DFT results

compound & symmetry & case & functional & remark & result \\
\hline
Mg3Ca3LiNa2Sb2PTe3 & P31m & - & r²SCAN & - & formation energy from the elements -1.14 eV per atom \\
GaIn2F5 & C2/c & Sn incorporated on the In sublattice & HSE06 & - & transition level ε(+/−) measured from the VBM 2.08 eV; transition level ε(+/−) measured down from the CBM 0.83 eV \\
SnCd2GeN4 & I-4 & - & PBEsol & - & compression modulus 143 GPa \\
Ge3SeS2 & P21/m & - & r²SCAN+rVV10 & - & V/N 24.8 Å³/atom \\
GaMgAgTe3 & Cm & - & r²SCAN & - & high-frequency dielectric constant ε∞ (r2SCAN) 7.93 \\
monoclinic ZrO2 & P2_1/c & Hf–Ga complex (Hf_Zr–Ga_Zr) & HSE06 & shallow levels aren't counted & most negative stable charge state -1 e \\
beta-YB3H12 & - & - & r²SCAN & - & C11 80.3 GPa; C12 7.4 GPa; C44 11.4 GPa \\
NaLaSeSO8 & P3m1 & - & evGW@r²SCAN & - & theoretical Eg^dir 8.710 eV \\